* orthorhombic U2Fe3Si5 [Ibam]: r2SCAN partial DOS of U 6d states at EF per eV and U atom 0.24, partial DOS of U 5f states at EF per eV and U atom 1.46, partial DOS of Fe 3d states at EF per eV and Fe atom 0.56, partial DOS of Si 3p states at EF per eV and Si atom 0.10